| crystal | symmetry | functional | remark | result |
|---|---|---|---|---|
| Ru$_5$MnTi$_4$ | P4/mmm, #123 | DFT-r2SCAN | - | volume of the unit cell (10 atoms) 143.1 Å³ |
| Mn$_5$MgSe$_6$ | P$\bar{6}$2m, #189 | DFT-PBEsol | - | unit cell volume (12 atoms) 275.8 Å³ |
| Rh$_2$ThSi$_2$ | I4/mmm, #139 | DFT-r2SCAN | - | conventional cell volume (10 atoms) 170.5 Å³; volume per atom 17.05 Å³ |
| YNaCl$_4$ | P2/c, #13 | r2SCANh | - | unit cell volume 329.0 Å³; number of atoms in the cell 12 |
| W2MoVO8 | Cmm2 | DFT-PBEsol | - | unit cell volume (24 atoms) 254.9 Å³ |
| Al$_5$AgS$_8$ | F$\bar{4}$3m, #216 | DFT-r2SCAN | - | unit-cell volume (Z = 4) 1035 Å³ |
| AgAlS2 | P3m1 | DFT-r2SCAN | - | unit cell volume 73.44 Å³; number of formula units Z 1 |
| Sc$_3$C$_2$ | R$\bar{3}$m, #166 | DFT-r2SCAN | - | conventional cell volume (hexagonal axes, Z = 3) 253.4 Å³ |
| NbVO$_4$ | Cmmm, #65 | DFT-PBEsol | - | volume of the unit cell 129.2 Å³; number of atoms in the cell 12 |
| CuIO$_3$ | P6$_3$, #173 | MACE-MPA-0 (machine-learned potential) | doubtful: it relaxed to a cell whose proportions differ from the given one's by over 8% | volume of the conventional unit cell 157.4 Å³; number of formula units Z 2 |
| Al$_2$CuAgSe$_4$ | I$\bar{4}$2m, #121 | DFT-r2SCAN | - | unit cell volume (16 atoms) 368.5 Å³ |
| SnGe2SiO8 | Pmmn | DFT-r2SCAN | - | unit-cell volume 231.2 Å³; number of formula units Z 2 |
| WV2CN2 | I4/mmm | PET-OMat-S (machine-learned potential) | - | cell volume V (12 atoms) 113.6 Å³ |
| Co$_2$Fe$_2$Mn | Fmmm, #69 | DFT-PBEsol | - | volume of the conventional unit cell 217.1 Å³; number of atoms in the cell 20 |
| Sr4SeSBr4 | C2/m | optB88-vdW | - | volume of the unit cell (Z = 2) 664.8 Å³ |
| palladium monotelluride | R3m, #160 | MACE-MPA-0 (machine-learned potential) | - | volume of the conventional unit cell (hexagonal axes, Z = 9) 418.8 Å³; volume per atom 23.27 Å³ |
| Co$_3$Fe | P6$_3$/mmc, #194 | DFT-r2SCAN | - | unit cell volume 88.48 Å³; number of formula units Z 2 |
| AlAuTi | P$\bar{6}$m2, #187 | EAM (force field) | doubtful: it relaxed to a cell whose proportions differ from the given one's by over 8% | unit cell volume 53.96 Å³; number of formula units Z 1 |
| Ni$_2$W | I4/mmm, #139 | DFT-HSE06 | - | unit-cell volume 72.44 Å³; number of formula units Z 2 |
| MoCs$_3$F$_8$ | I$\bar{4}$2m, #121 | r2SCAN+U | - | unit-cell volume 459.1 Å³; number of formula units Z 2 |
| h-scandium(III) nitride | P6$_3$/mmc, #194 | DFT-PBE | - | unit cell volume 54.34 Å³; number of atoms in the cell 4 |
| InNaGeS$_4$ | I$\bar{4}$, #82 | MACE-MPA-0+D3(BJ) (machine-learned potential) | - | unit cell volume 360.7 Å³; number of formula units Z 2; volume per atom 25.76 Å³ |
| D019 SnTi$_3$ | P6$_3$/mmc, #194 | DFT-PBEsol | - | unit cell volume 138.8 Å³; number of atoms in the cell 8 |
| Sn$_4$Pt$_3$Pd | P$\bar{3}$m1, #164 | DFT-r2SCAN | - | cell volume V (Z = 1) 162.1 Å³ |